Calculated properties

compound & space group & method & result \\
\hline
Cu2BaSb2Se6 & P-1, triclinic & r²SCAN+rVV10 & 24 component of the elastic stiffness tensor in Voigt notation -5.8 GPa; 25 component of the elastic stiffness tensor in Voigt notation 0.4 GPa; 26 component of the elastic stiffness tensor in Voigt notation 7.4 GPa; 34 component of the elastic stiffness tensor in Voigt notation -2.3 GPa; 35 component of the elastic stiffness tensor in Voigt notation -5.8 GPa; 36 component of the elastic stiffness tensor in Voigt notation 2.7 GPa \\
Cu2BiF6 & C2/m, monoclinic & r2SCAN meta-GGA & 44 component of the elastic stiffness tensor in Voigt notation 23.2 GPa; 55 component of the elastic stiffness tensor in Voigt notation 22.4 GPa; 66 component of the elastic stiffness tensor in Voigt notation 2.2 GPa; 15 component of the elastic stiffness tensor in Voigt notation 1.0 GPa; 25 component of the elastic stiffness tensor in Voigt notation 9.5 GPa; 35 component of the elastic stiffness tensor in Voigt notation 1.5 GPa \\
Na4P2S6 & C2/m & r2SCAN meta-GGA & 11 component of the elastic stiffness tensor in Voigt notation 39.6 GPa; 12 component of the elastic stiffness tensor in Voigt notation 16.2 GPa; 13 component of the elastic stiffness tensor in Voigt notation 10.2 GPa; 22 component of the elastic stiffness tensor in Voigt notation 54.3 GPa; 23 component of the elastic stiffness tensor in Voigt notation 12.6 GPa; 33 component of the elastic stiffness tensor in Voigt notation 43.9 GPa \\
PtRhMg4 & C2/m, monoclinic & r2SCAN meta-GGA & 11 component of the elastic stiffness tensor in Voigt notation 83.6 GPa; 12 component of the elastic stiffness tensor in Voigt notation 65.0 GPa; 13 component of the elastic stiffness tensor in Voigt notation 36.5 GPa; 22 component of the elastic stiffness tensor in Voigt notation 119 GPa; 23 component of the elastic stiffness tensor in Voigt notation 64.9 GPa; 33 component of the elastic stiffness tensor in Voigt notation 174 GPa \\
C3H10N9NaO5 & Pc & r²SCAN+rVV10 & 11 component of the elastic stiffness tensor in Voigt notation 65.1 GPa; 12 component of the elastic stiffness tensor in Voigt notation 11.8 GPa; 13 component of the elastic stiffness tensor in Voigt notation 28.8 GPa; 22 component of the elastic stiffness tensor in Voigt notation 27.0 GPa; 23 component of the elastic stiffness tensor in Voigt notation 14.5 GPa; 33 component of the elastic stiffness tensor in Voigt notation 71.8 GPa \\
GaZn2La3 & P4/mmm, tetragonal & r2SCAN meta-GGA & 11 component of the elastic stiffness tensor in Voigt notation 71.0 GPa; 12 component of the elastic stiffness tensor in Voigt notation 37.7 GPa; 13 component of the elastic stiffness tensor in Voigt notation 39.5 GPa; 33 component of the elastic stiffness tensor in Voigt notation 73.6 GPa; 44 component of the elastic stiffness tensor in Voigt notation 32.7 GPa; 66 component of the elastic stiffness tensor in Voigt notation 36.3 GPa \\
Al2Te2Se & Imm2, orthorhombic & r²SCAN+rVV10 and r²SCAN & 11 component of the elastic stiffness tensor in Voigt notation 76.2 GPa; 12 component of the elastic stiffness tensor in Voigt notation 5.6 GPa; 13 component of the elastic stiffness tensor in Voigt notation 17.2 GPa; 22 component of the elastic stiffness tensor in Voigt notation 82.5 GPa; 23 component of the elastic stiffness tensor in Voigt notation 18.5 GPa; 33 component of the elastic stiffness tensor in Voigt notation 37.6 GPa \\
Zn5Ni6Nb & P2/m, monoclinic & r2SCAN meta-GGA & 46 component of the elastic stiffness tensor in Voigt notation 24.5 GPa \\
V2MgO4 & C2/c, monoclinic & r²SCAN+U & 11 component of the elastic stiffness tensor in Voigt notation 251 GPa; 12 component of the elastic stiffness tensor in Voigt notation 157 GPa; 13 component of the elastic stiffness tensor in Voigt notation 149 GPa; 22 component of the elastic stiffness tensor in Voigt notation 257 GPa; 23 component of the elastic stiffness tensor in Voigt notation 152 GPa; 33 component of the elastic stiffness tensor in Voigt notation 251 GPa \\
C2H4N3O4PZn & Pca2_1, orthorhombic & r²SCAN+rVV10 & 44 component of the elastic stiffness tensor in Voigt notation 15.8 GPa; 55 component of the elastic stiffness tensor in Voigt notation 17.9 GPa; 66 component of the elastic stiffness tensor in Voigt notation 5.9 GPa \\
V6Cu2O15 & P-1, triclinic & r²SCAN+U & 45 component of the elastic stiffness tensor in Voigt notation 0.0 GPa; 46 component of the elastic stiffness tensor in Voigt notation -1.7 GPa; 56 component of the elastic stiffness tensor in Voigt notation -3.1 GPa \\
AgPdS2O8 & C2/m, monoclinic & r2SCAN meta-GGA & 44 component of the elastic stiffness tensor in Voigt notation 26.6 GPa; 55 component of the elastic stiffness tensor in Voigt notation 14.6 GPa; 66 component of the elastic stiffness tensor in Voigt notation 19.8 GPa; 15 component of the elastic stiffness tensor in Voigt notation -12.4 GPa; 25 component of the elastic stiffness tensor in Voigt notation -14.4 GPa; 35 component of the elastic stiffness tensor in Voigt notation -12.6 GPa \\
AlCu2Zr2 & Cmmm, orthorhombic & r2SCAN meta-GGA & 11 component of the elastic stiffness tensor in Voigt notation 201 GPa; 12 component of the elastic stiffness tensor in Voigt notation 87.2 GPa; 13 component of the elastic stiffness tensor in Voigt notation 107 GPa; 22 component of the elastic stiffness tensor in Voigt notation 218 GPa; 23 component of the elastic stiffness tensor in Voigt notation 95.2 GPa; 33 component of the elastic stiffness tensor in Voigt notation 124 GPa \\
SnZrCa2N4 & P2/m, monoclinic & r2SCAN meta-GGA & 44 component of the elastic stiffness tensor in Voigt notation 106 GPa; 55 component of the elastic stiffness tensor in Voigt notation 105 GPa; 66 component of the elastic stiffness tensor in Voigt notation 109 GPa; 15 component of the elastic stiffness tensor in Voigt notation 16.2 GPa; 25 component of the elastic stiffness tensor in Voigt notation -8.4 GPa; 35 component of the elastic stiffness tensor in Voigt notation 5.9 GPa \\
SnCr2ZnO6 & R3, rhombohedral & r²SCAN+U & 11 component of the elastic stiffness tensor in Voigt notation 358 GPa; 12 component of the elastic stiffness tensor in Voigt notation 164 GPa; 13 component of the elastic stiffness tensor in Voigt notation 137 GPa; 33 component of the elastic stiffness tensor in Voigt notation 285 GPa; 44 component of the elastic stiffness tensor in Voigt notation 99.0 GPa; 14 component of the elastic stiffness tensor in Voigt notation 1.6 GPa \\
NiN2Se2 & C2/m, monoclinic & r²SCAN+rVV10 & 46 component of the elastic stiffness tensor in Voigt notation 1.9 GPa \\
RhMgGe & Pnma, orthorhombic & r2SCAN meta-GGA & 11 component of the elastic stiffness tensor in Voigt notation 180 GPa; 12 component of the elastic stiffness tensor in Voigt notation 62.8 GPa; 13 component of the elastic stiffness tensor in Voigt notation 87.9 GPa; 22 component of the elastic stiffness tensor in Voigt notation 208 GPa; 23 component of the elastic stiffness tensor in Voigt notation 119 GPa; 33 component of the elastic stiffness tensor in Voigt notation 214 GPa \\
TiNb3C4 & Cmmm & r2SCAN meta-GGA & 44 component of the elastic stiffness tensor in Voigt notation 186 GPa; 55 component of the elastic stiffness tensor in Voigt notation 256 GPa; 66 component of the elastic stiffness tensor in Voigt notation 184 GPa \\
HfMgY2O6 & P2_1/c, monoclinic & r2SCAN meta-GGA & 44 component of the elastic stiffness tensor in Voigt notation 108 GPa; 55 component of the elastic stiffness tensor in Voigt notation 81.5 GPa; 66 component of the elastic stiffness tensor in Voigt notation 81.6 GPa; 15 component of the elastic stiffness tensor in Voigt notation -3.0 GPa; 25 component of the elastic stiffness tensor in Voigt notation 9.7 GPa; 35 component of the elastic stiffness tensor in Voigt notation -14.4 GPa \\
Al3Zn4 & P-1, triclinic & r2SCAN meta-GGA & 11 component of the elastic stiffness tensor in Voigt notation 179 GPa; 12 component of the elastic stiffness tensor in Voigt notation 42.4 GPa; 13 component of the elastic stiffness tensor in Voigt notation 46.1 GPa; 22 component of the elastic stiffness tensor in Voigt notation 149 GPa; 23 component of the elastic stiffness tensor in Voigt notation 75.4 GPa; 33 component of the elastic stiffness tensor in Voigt notation 144 GPa \\
Ca2B2O5 & P2_1/c, monoclinic & r2SCAN meta-GGA & 11 component of the elastic stiffness tensor in Voigt notation 119 GPa; 12 component of the elastic stiffness tensor in Voigt notation 54.0 GPa; 13 component of the elastic stiffness tensor in Voigt notation 64.2 GPa; 22 component of the elastic stiffness tensor in Voigt notation 196 GPa; 23 component of the elastic stiffness tensor in Voigt notation 63.6 GPa; 33 component of the elastic stiffness tensor in Voigt notation 162 GPa \\
La2RuPdC & P4/mmm & r2SCAN meta-GGA & 11 component of the elastic stiffness tensor in Voigt notation 164 GPa; 12 component of the elastic stiffness tensor in Voigt notation 59.3 GPa; 13 component of the elastic stiffness tensor in Voigt notation 37.5 GPa; 33 component of the elastic stiffness tensor in Voigt notation 361 GPa; 44 component of the elastic stiffness tensor in Voigt notation 9.6 GPa; 66 component of the elastic stiffness tensor in Voigt notation 28.0 GPa \\
MnRaP2O7 & P-1, triclinic & r²SCAN+U & 11 component of the elastic stiffness tensor in Voigt notation 157 GPa; 12 component of the elastic stiffness tensor in Voigt notation 37.6 GPa; 13 component of the elastic stiffness tensor in Voigt notation 45.6 GPa; 22 component of the elastic stiffness tensor in Voigt notation 59.8 GPa; 23 component of the elastic stiffness tensor in Voigt notation 28.1 GPa; 33 component of the elastic stiffness tensor in Voigt notation 128 GPa \\
Sn2Zn2ScY & P6_3/mmc, hexagonal & r2SCAN meta-GGA & 11 component of the elastic stiffness tensor in Voigt notation 155 GPa; 12 component of the elastic stiffness tensor in Voigt notation 50.6 GPa; 13 component of the elastic stiffness tensor in Voigt notation 47.1 GPa; 33 component of the elastic stiffness tensor in Voigt notation 77.7 GPa; 44 component of the elastic stiffness tensor in Voigt notation 55.4 GPa \\
Ca2ZrSi4O12 & P21/m & r2SCAN meta-GGA & 11 component of the elastic stiffness tensor in Voigt notation 129 GPa; 12 component of the elastic stiffness tensor in Voigt notation 70.1 GPa; 13 component of the elastic stiffness tensor in Voigt notation 56.7 GPa; 22 component of the elastic stiffness tensor in Voigt notation 186 GPa; 23 component of the elastic stiffness tensor in Voigt notation 62.8 GPa; 33 component of the elastic stiffness tensor in Voigt notation 151 GPa \\
ZnCuPdSc & F-43m, cubic & r2SCAN meta-GGA & 11 component of the elastic stiffness tensor in Voigt notation 145 GPa; 12 component of the elastic stiffness tensor in Voigt notation 111 GPa; 44 component of the elastic stiffness tensor in Voigt notation 49.5 GPa \\
Al2Pd4Ba3 & C2/m, monoclinic & r2SCAN meta-GGA & 11 component of the elastic stiffness tensor in Voigt notation 64.9 GPa; 12 component of the elastic stiffness tensor in Voigt notation 39.7 GPa; 13 component of the elastic stiffness tensor in Voigt notation 30.2 GPa; 22 component of the elastic stiffness tensor in Voigt notation 89.9 GPa; 23 component of the elastic stiffness tensor in Voigt notation 35.5 GPa; 33 component of the elastic stiffness tensor in Voigt notation 58.4 GPa \\
AgP4N7 & Pmn2_1, orthorhombic & r2SCAN meta-GGA & 11 component of the elastic stiffness tensor in Voigt notation 242 GPa; 12 component of the elastic stiffness tensor in Voigt notation 54.1 GPa; 13 component of the elastic stiffness tensor in Voigt notation 39.1 GPa; 22 component of the elastic stiffness tensor in Voigt notation 239 GPa; 23 component of the elastic stiffness tensor in Voigt notation 29.3 GPa; 33 component of the elastic stiffness tensor in Voigt notation 292 GPa \\
ScLa2As2 & P4/mbm, tetragonal & r²SCAN+rVV10 & 11 component of the elastic stiffness tensor in Voigt notation 101 GPa; 12 component of the elastic stiffness tensor in Voigt notation 61.8 GPa; 13 component of the elastic stiffness tensor in Voigt notation 51.4 GPa; 33 component of the elastic stiffness tensor in Voigt notation 128 GPa; 44 component of the elastic stiffness tensor in Voigt notation 52.7 GPa; 66 component of the elastic stiffness tensor in Voigt notation 33.4 GPa \\
C9H9CuIN3 & P-1, triclinic & r²SCAN+rVV10 & 24 component of the elastic stiffness tensor in Voigt notation 0.1 GPa; 25 component of the elastic stiffness tensor in Voigt notation 0.0 GPa; 26 component of the elastic stiffness tensor in Voigt notation -1.6 GPa; 34 component of the elastic stiffness tensor in Voigt notation -8.0 GPa; 35 component of the elastic stiffness tensor in Voigt notation -2.8 GPa; 36 component of the elastic stiffness tensor in Voigt notation 1.1 GPa \\
SnO & Pca2_1, orthorhombic & r²SCAN+rVV10 & 11 component of the elastic stiffness tensor in Voigt notation 55.8 GPa; 12 component of the elastic stiffness tensor in Voigt notation 4.5 GPa; 13 component of the elastic stiffness tensor in Voigt notation 2.6 GPa; 22 component of the elastic stiffness tensor in Voigt notation 31.9 GPa; 23 component of the elastic stiffness tensor in Voigt notation 14.1 GPa; 33 component of the elastic stiffness tensor in Voigt notation 50.4 GPa \\
Cr2MnRu & P4mm & r2SCAN meta-GGA & 11 component of the elastic stiffness tensor in Voigt notation 236 GPa; 12 component of the elastic stiffness tensor in Voigt notation 90.4 GPa; 13 component of the elastic stiffness tensor in Voigt notation 88.5 GPa; 33 component of the elastic stiffness tensor in Voigt notation 210 GPa; 44 component of the elastic stiffness tensor in Voigt notation 111 GPa; 66 component of the elastic stiffness tensor in Voigt notation 112 GPa \\